Computed values

| Crystal | Space group | Method | Result |
|---|---|---|---|
| La2PPt6Zn | Pmmn, #59 | DFT (r2SCAN) | unscreened Drude ħω_p 3.06 eV; minimum unscreened plasma energy over polarizations 2.81 eV; energy of the lowest-lying plasmon 11.65 eV; solar absorptance αs (opaque) 43 %; fraction of daylight transmitted by a 10-nm-thick film 25 %; width of the hyperbolic frequency range 0.00 eV |
| Ge2IrMgSr | I-4m2, #119 | DFT (r2SCAN) | unscreened Drude ħω_p 3.94 eV; minimum unscreened plasma energy over polarizations 3.79 eV; energy of the lowest-lying plasmon 14.72 eV; solar absorptance αs (opaque) 48 %; fraction of daylight transmitted by a 10-nm-thick film 32 %; width of the hyperbolic frequency range 0.00 eV |
| Cu3IrPt4 | I4/mmm, #139 | DFT (r2SCAN) | unscreened Drude ħω_p 4.58 eV; minimum unscreened plasma energy over polarizations 3.28 eV; energy of the lowest-lying plasmon 23.27 eV; −Re(ε)/Im(ε) at a wavelength of 633 nm 0.64; solar absorptance αs (opaque) 27 %; fraction of daylight transmitted by a 10-nm-thick film 15 % |
| Y5Ag2Bi | I4/mcm | DFT (r2SCAN) | unscreened Drude ħω_p 2.07 eV; minimum unscreened plasma energy over polarizations 1.88 eV; energy of the lowest-lying plasmon 12.80 eV; −Re(ε)/Im(ε) at a wavelength of 633 nm 0.31; solar absorptance αs (opaque) 46 %; fraction of daylight transmitted by a 10-nm-thick film 42 % |